Computed values

formula, symmetry, functional, result
NiNb7S16, P2_1/m, r2SCAN+rVV10, cell volume V (Z = 2) 932.2 Å³; volume per atom 19.42 Å³
FeNi9Zn2, P4/mmm, PET-OMat-S (machine-learned potential), unit cell volume (Z = 1) 134.6 Å³